{"compound": "CaZn2", "space_group": "No. 191", "method": "r2SCAN meta-GGA", "Ca 3d PDOS at EF (states/eV/Ca atom)": 0.73, "Zn 3d PDOS at EF (states/eV/Zn atom)": 0.006}
{"compound": "V5Pd", "space_group": "No. 65", "method": "r2SCAN meta-GGA", "V 3d PDOS at EF (states/eV/V atom)": 0.81, "Pd 4d PDOS at EF (states/eV/Pd atom)": 0.27}
{"compound": "NiPd3Ge4", "space_group": "No. 6", "method": "r2SCAN meta-GGA", "Ni 3d PDOS at EF (states/eV/Ni atom)": 0.38, "Pd 4d PDOS at EF (states/eV/Pd atom)": 0.17, "Ge 4s PDOS at EF (states/eV/Ge atom)": 0.069, "Ge 4p PDOS at EF (states/eV/Ge atom)": 0.24}
{"compound": "ZrPtSi3", "space_group": "No. 10", "method": "r2SCAN meta-GGA", "Zr 4d PDOS at EF (states/eV/Zr atom)": 0.52, "Pt 5d PDOS at EF (states/eV/Pt atom)": 0.10, "Si 3p PDOS at EF (states/eV/Si atom)": 0.13}